Simulation summary

[r²SCAN] SrAu8Bi3 (space group P3m1): formation energy = -0.20 eV per atom
[r²SCAN] Rb6Be8O11 (space group P-1): formation energy = -2.36 eV per atom
[GGA-PBEsol] Mo5RuGe2 (space group P-4m2): formation energy = -0.12 eV per atom
[r²SCAN] Cu2GaAlO4 (space group P-3m1): formation energy = -1.93 eV per atom
[HSE] Y4Pd2Ag (space group R-3m) (remark: doubtful: it includes the strain energy of another functional's geometry): formation energy = -0.63 eV per atom
[r²SCAN] Ca2Pt4SnSb3 (space group P-4m2): formation energy = -0.78 eV per atom
[r²SCAN] CeCu5Au (space group Pnma): formation energy = -0.23 eV per atom
[MACE-MPA-0 (machine-learned potential)] VWFe2Co8 (space group P-4m2): formation energy = 0.04 eV per atom
[r²SCAN] Ag4SbS4 (space group Cmcm): formation energy = -0.09 eV per atom
[r²SCAN] ScTiGe (space group P4/nmm): formation energy = -0.80 eV per atom
[r2SCAN+U] α-SrCr2O4: formation energy = -2.66 eV per atom
[r²SCAN] RbSrTiNbO6 (space group Cm): formation energy = -3.07 eV per atom
[GGA-PBEsol] CdPb4SSe4 (space group I4/m): formation energy = -0.52 eV per atom
[r2SCAN+rVV10] In6P3AsSb2 (space group P3m1) (remark: doubtful: it includes the strain energy of another functional's geometry): formation energy = -0.25 eV per atom
[r2SCAN+rVV10] Sr3Bi2Br2 (space group P4/nmm): formation energy = -1.48 eV per atom
[r2SCAN+rVV10] AuAsS (space group Pca2_1): formation energy = -0.10 eV per atom